DFT results

- lithium rhodium silicide (LiRh₂Si₂) [P4/mbm, no. 127]: r²SCAN magnetic moment per formula unit 0.00 μB
- WFe4Al3 [P4/mmm]: r²SCAN total spin moment per formula unit 0.00 μB
- K₂EuGeSe₅ [P2₁/c, no. 14]: r²SCAN0 net moment per formula unit 7.00 μB
- Rb2Mg2Te3 [Pnma]: r²SCAN+rVV10 magnetic moment 0.00 μB per formula unit
- Sc-Co-Ga compound ScCoGa [Pnma, no. 62]: r²SCAN magnetic moment per formula unit 0.00 μB
- lithium vanadium molybdenum chloride (LiVMoCl₆) [P312, no. 149]: r²SCAN+U magnetic moment 6.00 μB/formula unit
- Pd-Mn compound Pd₈Mn [I4/mmm, no. 139]: GGA-PBEsol total spin moment per formula unit 5.15 μB
- cesium rhodium oxide (Cs₄RhO₅) [I4, no. 79]: r²SCAN (remark: the magnetic order is undecided) total spin moment 3.0 μB/formula unit
- potassium silver tantalum sulfide (KAg₂TaS₄) [Ama2, no. 40]: r²SCAN magnetic moment 0.00 μB per formula unit
- sodium copper telluride (NaCuTe) [P6₃/mmc, no. 194]: r²SCAN+rVV10 net moment per formula unit 0.00 μB
- C14 MgCo₂: GGA-PBE magnetic moment 2.69 μB per formula unit
- DyO(NO3) [Aem2]: r²SCANh (remark: 4f moments left out) magnetic moment 0.00 μB/formula unit
- MgAl2GeN4 [I-42m]: r²SCAN+rVV10 net moment per formula unit 0.00 μB
- europium gallium selenide (EuGa₂Se₄) [Cccm, no. 66]: r²SCAN+rVV10 net moment per formula unit 0.00 μB
- LaRuGeH [P4/nmm, no. 129]: r²SCAN total moment μ_tot 0.00 μB per formula unit
- tin tantalum oxide (Sn₂TaO₆) [C2/c, no. 15]: r²SCAN+rVV10 total spin moment per formula unit 0.00 μB
- Fe-Ni-Pt compound FeNiPt [Cmcm, no. 63]: r²SCAN net magnetic moment 4.30 μB/formula unit
- SrTi(BO₃)₂ [R3̄c, no. 167]: r²SCAN total spin moment 0.00 μB per formula unit
- HfSnS3 [Pnma]: r²SCAN+rVV10 net moment 0.00 μB/formula unit
- NaLi3Mn2Br4Cl4 [Pm]: HLE16 (remark: another spin order may be lower) total spin moment per formula unit 10.00 μB
- PaTi2 [R-3m]: optB86b-vdW net moment 0.00 μB/formula unit
- Pr₂Zr₂O₅S₂ [I4/mmm, no. 139]: GGA-PBEsol (remark: another spin order may be lower) total magnetic moment 4.00 μB/formula unit
- manganese bismuth iron oxide (MnBiFe₂O₆) [R3, no. 146]: GGA-PBE (remark: not the ground state) magnetic moment per formula unit 9.44 μB
- mercury osmium oxide (HgOs₃O₉) [P3̄m1, no. 164]: r²SCAN magnetic moment per formula unit 0.00 μB